Calculated properties

At the r²SCAN level, tetragonal LiCu2AsSe4 (No. 121) shows a density of states effective mass for electrons of 0.22 m_e, an effective density of states in the conduction band at 300 K of 2.7e+18 cm^-3, an energy distance from the lowest conduction band to the next of 1.42 eV, a valence-band hole effective mass of 0.65 m_e, a hole DOS effective mass of 1.4 m_e and an effective DOS Nv (T = 300 K) of 4.2e+19 cm^-3. According to r2SCAN+rVV10, ReTcS4 (P-1) has a Re 5d orbital occupancy per atom of 5.4, a normalized first moment of the occupied Re 5d projected density of states about the VBM of -3.42 eV, a Tc 4d orbital occupancy per atom of 5.7, a normalized first moment of the occupied Tc 4d projected density of states about the VBM of -2.96 eV, a S 3p orbital occupancy per atom of 4.3 and a normalized first moment of the occupied S 3p projected density of states about the VBM of -3.56 eV.